Calculated properties

Crystal & Space group & Functional & Result \\
\hline
zircon-type hafnium silicate & - & DFT-r2SCAN & unit cell volume 258.0 Å³; number of atoms in the cell 24 \\
BaEuIr2Ge6 & Amm2 & DFT-HSE06 & conventional cell volume (20 atoms) 409.1 Å³ \\
tetragonal copper(II) selenide & P4/nmm, tetragonal & PBE+D3(BJ) & unit cell volume 72.04 Å³; number of atoms in the cell 4 \\
orthorhombic BaAg3Sn intermetallic & Fmm2, orthorhombic & optPBE-vdW & cell volume 540.1 Å³; number of atoms in the cell 20 \\
rhombohedral vanadium manganese carbide (V2Mn2C3) & R-3m, rhombohedral & DFT-r2SCAN & volume of the conventional unit cell (hexagonal axes, Z = 3) 197.4 Å³ \\
orthorhombic Zr2TiRh3 intermetallic & Immm, orthorhombic & DFT-PBEsol & conventional cell volume 199.9 Å³; number of atoms in the cell 12; volume per atom 16.66 Å³ \\
B2 cobalt monosilicide & - & DFT-r2SCAN & unit cell volume 21.08 Å³; number of formula units Z 1 \\
LiMg2Zn & Fm-3m & DFT-PBE & unit-cell volume (16 atoms) 291.4 Å³ \\
sodalite-type Ca4Al6WO16 & I-43m, cubic & vdW-DF3-opt2 & volume of the conventional unit cell (Z = 2) 825.7 Å³; volume per atom 15.29 Å³ \\
rhombohedral cesium strontium tin selenide (Cs4SrSn3Se9) & R3, rhombohedral & r²SCAN+rVV10 & volume of the conventional unit cell (hexagonal axes) 1780 Å³; number of formula units Z 3; volume per atom 34.91 Å³ \\
rhombohedral copper gold silicide (Cu5AuSi) & R-3m, rhombohedral & DFT-r2SCAN & volume of the unit cell (hexagonal axes) 277.0 Å³; number of formula units Z 3; volume per atom 13.19 Å³ \\
YCuSTe & R-3m & DFT-HSE06 & cell volume V (hexagonal axes) 570.8 Å³; number of atoms in the cell 24; volume per atom 23.78 Å³ \\
trigonal tantalum niobium carbide (Ta2Nb4C3) & P-3m1, trigonal & DFT-PBEsol & cell volume (9 atoms) 123.8 Å³ \\
cubic AgCuBi intermetallic & F-43m, cubic & DFT-PBEsol & cell volume V 244.8 Å³; number of formula units Z 4 \\
Fe3In2B2 & Cmmm & MACE-MPA-0 (machine-learned potential) & unit cell volume 170.5 Å³; number of atoms in the cell 14 \\
trigonal Na3IF2 & P-3m1, trigonal & SOGGA11 & conventional cell volume (6 atoms) 130.4 Å³; volume per atom 21.74 Å³ \\